First-principles data

Within GGA-PBEsol, CdMg₃ZnS₂Te₃ (#8) is found to have a hole eff. mass (directional harmonic avg.) of 0.608 m₀, an isotropic shear modulus μ (Hill approximation) of 15.72 GPa, a Young's modulus (Voigt–Reuss–Hill average) of 42.34 GPa, a highest Γ-point phonon frequency of the simulation cell of 343.9 cm-1, an energy of mixing ΔE_mix (reference states: CdZn₄S₂Te₃ and CdMg₄S₂Te₃, both in space group Cm) of 35.55 meV/atom and a Poisson's ratio (Hill) of 0.347.
Within HSE, AlN (F-43m) (at 6 GPa) (remark: doubtful) is found to have a hole eff. mass (directional harmonic avg.) of 0.665 m₀.
Within optB88-vdW, KNaPb₂Br₆ (#146) is found to have a hole eff. mass (directional harmonic avg.) of 0.571 m₀.
AlAsSSe₃ (#1) was studied in PBEsol+D3(BJ) (remark: doubtful), where its hole eff. mass (directional harmonic avg.) equals 1.135 m₀.
Within r²SCAN+D3(BJ), C₂H₂N₆O₄ (#14) (at p = 4 GPa) (remark: doubtful: two programs disagree under rVV10) is found to have a hole eff. mass (directional harmonic avg.) of 5.001 m₀.
Within HSE, ZrTi₃Ni₄In₂Sb₂ (#5) is found to have a hole eff. mass (directional harmonic avg.) of 0.740 m₀ and an energy of mixing ΔE_mix (reference states: Ti₂Ni₂InSb and Zr₂Ni₂InSb, both in space group I4̄2d) of 13.74 meV/atom.
Within HSE, NiGeF₄ (#15) is found to have a hole eff. mass (directional harmonic avg.) of 2.744 m₀ and a maximum spin magnetic moment on a single atom of 1.790 μ_B.
AlIn₃N₄ (#38) was studied in r²SCAN, where its hole eff. mass (directional harmonic avg.) equals 0.462 m₀.